DFT results

hexagonal BiMn2Cl (space group P-6m2); PBE; conventional cell volume (4 atoms) 94.88 Å³
orthorhombic GaIn2La6Ge (space group F222); r2SCAN; unit cell volume 1208 Å³; number of atoms in the cell 40
monoclinic MoV2O8 (space group C2/m); PET-OMAD-S (machine-learned potential); volume of the conventional unit cell (Z = 2) 273.1 Å³
monoclinic BiSbSeTe2 (space group Cm); PBE; unit cell volume 674.0 Å³; number of formula units Z 4; volume per atom 33.70 Å³
wurtzite SiGe; PBEsol; unit cell volume 85.66 Å³; number of formula units Z 2
YSc3Ge8 (space group C222); HSE06; unit cell volume 484.2 Å³; number of formula units Z 2
triclinic Ba3As5PN8O6 (space group P1); PBEsol (remark: doubtful: the cell isn't fully relaxed); unit cell volume (23 atoms) 331.4 Å³
Pb4CGe3 (space group P-4m2); PBEsol; cell volume V (8 atoms) 224.0 Å³; volume per atom 28.00 Å³